DFT results

According to r2SCAN, spinel MnLu2S4 has a mean Bader basin volume (Lu) of 13.6 Å³, a mean Bader basin volume (Mn) of 14.9 Å³ and a mean Bader basin volume (S) of 29.9 Å³.
According to r2SCAN+rVV10, ReSbO2F8 [P21/c, no. 14] has a mean Bader basin volume (Re) of 9.3 Å³, a mean Bader basin volume (Sb) of 8.2 Å³, a mean Bader basin volume (O) of 14.9 Å³ and a mean Bader basin volume (F) of 14.1 Å³.